Calculations on GeSb2Te4 in I-4m2 with rev-vdW-DF2 yield a unit cell volume (14 atoms) of 445.4 Å³.

With PET-MAD-S 1.6 (machine-learned potential), we obtain for Ag4AsH in R-3m, no. 166 a unit cell volume (hexagonal axes, 18 atoms) of 285.9 Å³.

Calculations on Tl3IrF6 in Fm-3m with PBE yield a unit cell volume (40 atoms) of 798.4 Å³ and a volume per atom of 19.96 Å³.

Calculations on AgZn2GaS2Se2 in Cm, no. 8 with r²SCAN yield a unit cell volume of 355.6 Å³ and a number of formula units Z of 2.